## CuAgSi$_{4}$N$_{6}$ (No. 187)
r²SCAN+rVV10 results
unit-cell volume (24 atoms): 256.7 Å³

## PHCl$_{2}$ (No. 2)
r²SCAN+D4 results
unit-cell volume (Z = 2): 176.6 Å³

## Na$_{2}$ScTe$_{2}$F (No. 65)
DFT (PBE) results
unit-cell volume: 312.2 Å³
number of atoms in the cell: 12

## Sc$_{3}$AlN$_{4}$ (No. 12)
DFT (PBEsol) results
unit-cell volume: 337.2 Å³
number of atoms in the cell: 32

## KAg$_{6}$BiO$_{8}$ (No. 200)
r2SCAN meta-GGA results
unit-cell volume: 222.6 Å³
number of formula units Z: 1
volume per atom: 13.91 Å³

## ZnS2 (Pa-3)
AM05 results
unit-cell volume: 205.4 Å³
number of atoms in the cell: 12

## MgZnSiO$_{4}$ (No. 74)
DFT (PBEsol) results
unit-cell volume (28 atoms): 267.7 Å³

## Sr2ErTaO6 (P21/c)
r2SCAN meta-GGA results
unit-cell volume: 278.2 Å³
number of atoms in the cell: 20
volume per atom: 13.91 Å³

## NaBiTe$_{2}$ (No. 166)
PET-MAD-S 1.6 (machine-learned potential) results
unit-cell volume (hexagonal axes, 12 atoms): 397.2 Å³

## Hf$_{2}$Zr$_{3}$Rh$_{3}$ (No. 71)
PET-MAD-S 1.6 (machine-learned potential) results
unit-cell volume (Z = 2): 299.7 Å³
volume per atom: 18.73 Å³

## B$_{4}$CO$_{4}$ (No. 82)
SCAN results
unit-cell volume: 119.5 Å³
number of atoms in the cell: 18

## CoMn$_{2}$F$_{6}$ (No. 2)
r²SCAN+U results
unit-cell volume (18 atoms): 227.7 Å³

## MgZrCuAg (No. 216)
DFT (PBEsol) results
unit-cell volume: 274.7 Å³
number of formula units Z: 4

## Ge$_{2}$BiSbTe$_{5}$ (No. 8)
DFT-LDA results
unit-cell volume: 548.1 Å³
number of atoms in the cell: 18

## MgScGaO$_{4}$ (No. 160)
r2SCAN meta-GGA results
unit-cell volume (hexagonal axes, Z = 3): 235.8 Å³
volume per atom: 11.23 Å³

## AuMnC$_{2}$O$_{6}$ (No. 148)
DFT-LDA results
unit-cell volume (hexagonal axes, 30 atoms): 306.1 Å³

## LaHI2 (R3m)
PBEsol+D3 results
unit-cell volume (hexagonal axes): 336.9 Å³
number of formula units Z: 3

## Fe3Ge2 (R-3m)
DFT (PBE) results
unit-cell volume (hexagonal axes, Z = 6): 406.2 Å³

## ScMg$_{2}$Cu (No. 139)
r2SCAN meta-GGA results
unit-cell volume: 312.5 Å³
number of atoms in the cell: 16

## Rb$_{2}$SCl$_{4}$IBr (No. 107)
DFT (PBEsol) results
unit-cell volume: 527.6 Å³
number of atoms in the cell: 18

## Al$_{3}$SbBr$_{6}$ (No. 173)
r²SCAN+rVV10 results
unit-cell volume (60 atoms): 1987 Å³

## WTiO$_{4}$ (No. 65)
PET-MAD-S 1.6 (machine-learned potential) results
unit-cell volume: 129.4 Å³
number of atoms in the cell: 12

## ZrHfC$_{2}$ (No. 123)
DFT (PBEsol) results
unit-cell volume: 49.89 Å³
number of formula units Z: 1
volume per atom: 12.47 Å³

## CoAl$_{3}$ (No. 123)
EAM (force field) results
unit-cell volume (4 atoms): 63.36 Å³
volume per atom: 15.84 Å³

## LiZn$_{2}$ScSe$_{4}$ (No. 121)
PET-OMat-S (machine-learned potential) results
unit-cell volume (16 atoms): 400.6 Å³
volume per atom: 25.04 Å³

## ZrTiO4 (P21/m)
DFT (PBE) results
unit-cell volume: 133.3 Å³
number of atoms in the cell: 12

## BaZrFe$_{4}$P$_{4}$ (No. 12)
DFT (PBE) results
unit-cell volume: 298.3 Å³
number of atoms in the cell: 20

## Nb$_{2}$V$_{2}$Au$_{3}$ (No. 156)
r2SCAN meta-GGA results
remark: not the ground state; doubtful
unit-cell volume: 119.9 Å³
number of formula units Z: 1

## MgCdHg$_{3}$O$_{5}$ (No. 1)
r²SCAN+rVV10 results
unit-cell volume: 153.4 Å³
number of formula units Z: 1

## YRh$_{5}$ (No. 191)
r2SCAN meta-GGA results
unit-cell volume (6 atoms): 100.0 Å³

## Sn$_{2}$Sb$_{2}$Te$_{5}$ (No. 164)
r²SCAN+rVV10 results
unit-cell volume: 581.4 Å³
number of atoms in the cell: 18

## alpha-BeH$_{2}$
optB86b-vdW results
unit-cell volume (36 atoms): 277.9 Å³